DFT results

Compound; Space group; Theory; Remark; Formation enthalpy [eV per atom]; expt.
V2MoO5; C2/c; r2SCAN+U; -; -2.33; -
ordered Sn0.6Si0.4; Imm2; AM05; doubtful: it includes the strain energy of another functional's geometry; 0.12; -
Ca4Al6WO16; I-43m; revPBE+D3; D3 may have made this false; -2.86; -
Hf2TiSe4; C2/m; r2SCAN; -; -1.39; -
Sn2Ge7Si; P1; HSE06; -; 0.04; -
rock-salt YN; Fm-3m; HSE06; -; -1.90; formation enthalpy = -299.2 kJ/mol (cubic, 298 K)
Zr3Ti2Si3; P63/mcm; r2SCAN; -; -0.89; -
AlRhS3; P21/m; r2SCAN+rVV10; -; -0.88; -
Sc4Sb2SiP; P-3m1; r2SCAN; -; -1.09; -
Sr2CaSe3; P-3m1; r2SCAN+rVV10; -; -2.36; -
RbBaUO4; I4mm; r2SCAN+U; -; -3.13; -
2H-CuAlO2; P63/mmc; r2SCAN+rVV10; -; -2.33; -
AuCu2SiS4; I-42m; r2SCAN; -; -0.43; -
TiAu2Al; P63/mmc; r2SCAN; -; -0.42; -
Pb3BiV3O12; Cc; vdW-DF3-opt2; -; -2.08; -
CePdAs; P63/mmc; PET-OMat-S (machine-learned potential); -; -1.12; -